Computed values

According to r2SCAN + SOC, tetragonal SrSe2 (space group I4/mcm) (remark: The undoped crystal's own electrons and holes change the coefficient by 10 μV/K or more up to 10¹⁸ per cm³ at 900 K, and the second set's often at heavier doping and lower temperature too. Those values hang on the gap, and on giving electrons and holes the same relaxation time. r2SCAN usually makes a gap too narrow. HSE06 gives these bands a gap of 1.47 eV) has an undoped electrical conductivity over relaxation time at 600 K of 0.00092 ×10¹⁸ per Ω m s and an undoped electrical conductivity over relaxation time at 900 K of 0.038 ×10¹⁸ per Ω m s.
At the HSE06 + SOC level, orthorhombic BaNi2P4 (space group Immm) shows an undoped electrical conductivity over relaxation time at room temperature of 250 ×10¹⁸ per Ω m s, an undoped electrical conductivity over relaxation time at 600 K of 250 ×10¹⁸ per Ω m s and an undoped electrical conductivity over relaxation time at 900 K of 250 ×10¹⁸ per Ω m s.